Simulation summary

crystal & symmetry & method & remark & result \\
\hline
Sn2PbSiO8 & C2/m & PBEsol & - & conventional cell volume (24 atoms) 272.8 Å³ \\
Au4Cu2Zn3 & C2/m & r2SCAN & - & cell volume 270.2 Å³; number of atoms in the cell 18; volume per atom 15.01 Å³ \\
CdSc2O4 & P-42m & LDA & - & cell volume V (7 atoms) 109.2 Å³ \\
RuCuZn2 intermetallic & Pm-3m & MACE-MPA-0 (machine-learned potential) & - & cell volume V 213.3 Å³; number of atoms in the cell 16; volume per atom 13.33 Å³ \\
sodium tungsten sulfide Na2WS4 & Fd-3m & HSE06 & - & unit-cell volume (56 atoms) 1383 Å³; volume per atom 24.69 Å³ \\
tetragonal STO & I4/mcm & MACE-MPA-0+D3(BJ) (machine-learned potential) & - & unit-cell volume (20 atoms) 240.1 Å³ \\
ilmenite-type LiAsO3 & R-3 & HSE06 & - & unit cell volume (hexagonal axes, 30 atoms) 285.6 Å³ \\
Nb2MoRu intermetallic & P4/mmm & PET-OMAD-S (machine-learned potential) & - & unit cell volume 63.41 Å³; number of atoms in the cell 4 \\
cobalt platinum silicide CoPt7Si2 & I4/mmm & PBEsol & - & unit cell volume (Z = 2) 297.2 Å³ \\
Li4Bi4SeS3 & Cm & r2SCAN & - & volume of the conventional unit cell (24 atoms) 612.2 Å³ \\
Hg6SSe4Te & Cm & r2SCAN & - & unit-cell volume (24 atoms) 716.7 Å³ \\
La2RhZn16 intermetallic & R3m & r2SCAN & - & unit cell volume (hexagonal axes) 924.5 Å³; number of formula units Z 3; volume per atom 16.22 Å³ \\
holmium nickel germanide HoNiGe3 & Cmmm & r2SCAN & - & unit cell volume 352.6 Å³; number of formula units Z 4 \\
yttrium ruthenium germanide YRu2Ge2 & I4/mmm & PBEsol & - & unit cell volume 173.2 Å³; number of formula units Z 2; volume per atom 17.32 Å³ \\
Ge2P3N & P21 & PET-OMAD-S (machine-learned potential) & - & unit-cell volume (Z = 2) 193.7 Å³ \\
iron tantalum telluride FeTa2Te6 & C2/m & r2SCAN+rVV10 & - & volume of the unit cell (Z = 2) 504.5 Å³ \\
potassium iodide & Cmcm & r2SCAN+rVV10 & - & volume of the conventional unit cell 322.1 Å³; number of formula units Z 4 \\
molybdenum vanadium sulfide Mo3VS8 & Pmm2 & rVV10 & - & unit-cell volume (Z = 1) 219.2 Å³ \\
manganese iron copper telluride MnFe2CuTe4 & P-42m & MACE-MPA-0 (machine-learned potential) & not the ground state; doubtful: it relaxed to a cell whose proportions differ from the given one's by over 8% & cell volume V 206.3 Å³; number of formula units Z 1 \\
scandium aluminate & R3c & LDA & - & volume of the unit cell (hexagonal axes) 281.6 Å³; number of atoms in the cell 30 \\
nickel indium oxide NiIn2O4 & C2 & PBE+U & - & volume of the unit cell (Z = 4) 350.6 Å³ \\
MoPtNi intermetallic & Imm2 & PBEsol & - & unit cell volume (6 atoms) 80.82 Å³; volume per atom 13.47 Å³ \\
LaPb2SSe4SnTl & R3m & r2SCAN & - & volume of the unit cell (hexagonal axes, Z = 3) 900.3 Å³ \\
barium bismuth indium selenide Ba2BiInSe5 & Cmc21 & optB86b-vdW & - & cell volume (Z = 4) 1091 Å³ \\